DFT results

BaSrHf2O6 [No. 123] | DFT-r2SCAN | unit-cell volume: 141.3 Å³ | number of atoms in the cell: 10 | volume per atom: 14.13 Å³
LaAuAs [No. 156] | SevenNet-0 (machine-learned potential) (remark: doubtful) | unit cell volume (Z = 1): 72.66 Å³
Tb3Co2Ge4 [No. 12] | DFT-r2SCAN | unit cell volume (18 atoms): 339.7 Å³ | volume per atom: 18.87 Å³
Ba3ZnO4 [R-3c] | r²SCAN+D4 | cell volume V (hexagonal axes, 48 atoms): 887.2 Å³
Na2TlBiI6 [R3] | DFT-r2SCAN | unit cell volume (hexagonal axes, 30 atoms): 1270 Å³
Hf2GeN [No. 194] | DFT-r2SCAN | conventional cell volume: 121.3 Å³ | number of formula units Z: 2 | volume per atom: 15.16 Å³
Hf3CN2 [No. 12] | DFT-PBEsol | cell volume: 279.1 Å³ | number of atoms in the cell: 24
UCu2Sn [No. 194] | DFT-PBE | volume of the conventional unit cell: 151.7 Å³ | number of atoms in the cell: 8 | volume per atom: 18.96 Å³
NaBrO2 [No. 14] | DFT-r2SCAN | unit cell volume (Z = 4): 271.0 Å³
Pb2NbSnO6 [No. 123] | CHGNet 0.3.0 (machine-learned potential) | unit cell volume: 141.5 Å³ | number of atoms in the cell: 10
BaAuAgGe2 [F222] | DFT-HSE06 | unit-cell volume: 457.3 Å³ | number of atoms in the cell: 20 | volume per atom: 22.86 Å³
AgBiF4 [No. 123] | DFT-HSE06 | unit-cell volume: 93.23 Å³ | number of atoms in the cell: 6
CrMoN2 [No. 156] | DFT-PBE (remark: doubtful) | unit cell volume: 73.23 Å³ | number of formula units Z: 2 | volume per atom: 9.153 Å³
MnNiCd6 [No. 123] | PET-OMat-S (machine-learned potential) | unit cell volume (8 atoms): 145.3 Å³
LaHSe [No. 187] | r²SCAN+rVV10 | unit cell volume: 59.28 Å³ | number of atoms in the cell: 3
CaPdNiAl5 [Imm2] | DFT-PBEsol | volume of the conventional unit cell: 275.7 Å³ | number of formula units Z: 2
In3GaAsSb3 [Pm] | MACE-MPA-0 (machine-learned potential) | cell volume V: 263.7 Å³ | number of formula units Z: 1
RuNbO4 [No. 65] | DFT-PBE | unit cell volume (12 atoms): 136.7 Å³ | volume per atom: 11.39 Å³
tetragonal BaNi2P4 | DFT-PBEsol | conventional cell volume (Z = 2): 240.1 Å³ | volume per atom: 17.15 Å³
TlBi2 [No. 191] | revTPSS | volume of the conventional unit cell (3 atoms): 92.30 Å³
TaSi3C2Ge2 [No. 8] | GFN1-xTB (tight binding) | conventional cell volume: 225.7 Å³ | number of formula units Z: 2
HfNbO4 [No. 115] | DFT-PBEsol | unit cell volume: 63.22 Å³ | number of formula units Z: 1 | volume per atom: 10.54 Å³
BAl4AsSb4 [No. 44] | DFT-PBEsol | volume of the conventional unit cell: 512.1 Å³ | number of formula units Z: 2
Fe4Co3Pt [Cmmm] | EAM (force field) | unit cell volume (16 atoms): 183.0 Å³ | volume per atom: 11.44 Å³